Calculated properties

At the r2SCAN+rVV10 level, orthorhombic Li5Sb4 (Immm, #71) shows a unit cell volume of 371.9 Å³ and a number of atoms in the cell of 18.